Simulation summary

Q: What does DFT-r2SCAN give for ZnSr2SbS5 [Cmc2_1]?
A: The calculated band gap in the presence of spin-orbit coupling is 0.00 eV.